{"formula": "Ca2Pt2Al3Sn", "sg": "Cm", "xc": "r2SCAN meta-GGA", "incompressibility [GPa]": 72}
{"formula": "Rb3SbS3", "sg": "P213", "xc": "r²SCAN+rVV10", "incompressibility [GPa]": 17}
{"formula": "Zr4C3P", "sg": "R-3m", "xc": "r2SCAN meta-GGA", "incompressibility [GPa]": 201}
{"formula": "Mg3Co2Ga7", "sg": "C2/c", "xc": "r2SCAN meta-GGA", "incompressibility [GPa]": 84}
{"formula": "Zr4Os2N", "sg": "Fd-3m", "xc": "r2SCAN meta-GGA", "incompressibility [GPa]": 204}
{"formula": "MgSiO3 post-perovskite", "sg": "Cmcm", "xc": "r2SCAN meta-GGA", "incompressibility [GPa]": 227, "experimental value": "bulk modulus 248 GPa (post-perovskite, zero-pressure value from equation-of-state fit to high-pressure data, laser-heated diamond anvil cell)"}
{"formula": "Cs3SiF7", "sg": "P4/mbm", "xc": "r²SCAN+rVV10", "incompressibility [GPa]": 32}
{"formula": "HfRu", "sg": "Fd-3m", "xc": "r2SCAN meta-GGA", "incompressibility [GPa]": 183}
{"formula": "YNiIr2B", "sg": "P4/mmm", "xc": "r2SCAN meta-GGA", "incompressibility [GPa]": 208}
{"formula": "TaNi2", "sg": "Fd-3m", "xc": "SevenNet-l3i5 (machine-learned potential)", "incompressibility [GPa]": 238}
{"formula": "CaRu2Al9", "sg": "P6/mmm", "xc": "r2SCAN meta-GGA", "incompressibility [GPa]": 91}
{"formula": "Sr2Al2O5", "sg": "Ima2", "xc": "r2SCAN meta-GGA", "incompressibility [GPa]": 140}
{"formula": "Rb2TiSb2", "sg": "Ibam", "xc": "PET-OMat-S (machine-learned potential)", "incompressibility [GPa]": 16}
{"formula": "Rb2BaZn2S4", "sg": "P1", "xc": "PET-MAD-S 1.6 (machine-learned potential)", "incompressibility [GPa]": 29}
{"formula": "AgCdF3", "sg": "Pnma", "xc": "r²SCAN+rVV10", "incompressibility [GPa]": 79}
{"formula": "La2MgRh3Ge4", "sg": "P-4m2", "xc": "r2SCAN meta-GGA", "incompressibility [GPa]": 115}
{"formula": "Tl5Sn3Br12", "sg": "P-62m", "xc": "r²SCAN+rVV10", "incompressibility [GPa]": 20}
{"formula": "W3MoS4Te4", "sg": "Cm", "xc": "rVV10", "incompressibility [GPa]": 43}
{"formula": "TlClO4", "sg": "Pnma", "xc": "r2SCAN meta-GGA", "incompressibility [GPa]": 21, "experimental value": "bulk modulus 18 GPa"}
{"formula": "Ca2Ni3PdGe4", "sg": "P-4m2", "xc": "r2SCAN meta-GGA", "incompressibility [GPa]": 105}
{"formula": "Sr5Zn4", "sg": "C2/m", "xc": "r2SCAN meta-GGA", "incompressibility [GPa]": 20}
{"formula": "ScSbO4", "sg": "I41md", "xc": "r2SCAN meta-GGA", "incompressibility [GPa]": 192}
{"formula": "MgTi3N", "sg": "Pm-3m", "xc": "r2SCAN meta-GGA", "incompressibility [GPa]": 149}
{"formula": "Mg3PdPt12", "sg": "P4/mmm", "xc": "r2SCAN meta-GGA", "incompressibility [GPa]": 217}
{"formula": "SnSi6C2Ge5", "sg": "R3m", "xc": "PET-OMAD-S (machine-learned potential)", "incompressibility [GPa]": 90}
{"formula": "Y3AuIn5", "sg": "P-62m", "xc": "DFT (PBEsol)", "incompressibility [GPa]": 73}
{"formula": "Zr3Au", "sg": "P4/mmm", "xc": "DFT (PBEsol)", "incompressibility [GPa]": 120}
{"formula": "Sc3Sb2Te", "sg": "P-3m1", "case": "keeping the Y3Sb2Te lattice", "xc": "HSE06 hybrid DFT", "incompressibility [GPa]": 34}
{"formula": "Be3Zn3SeTe5", "sg": "P3m1", "xc": "MACE-MPA-0 (machine-learned potential)", "incompressibility [GPa]": 56}
{"formula": "Y3Ag4MnS8", "sg": "C2/m", "xc": "r2SCAN meta-GGA", "incompressibility [GPa]": 60}
{"formula": "Ta3S2", "sg": "Aem2", "xc": "r2SCAN meta-GGA", "incompressibility [GPa]": 129}
{"formula": "MgZrN2", "sg": "Pnma", "xc": "r2SCAN meta-GGA", "incompressibility [GPa]": 160}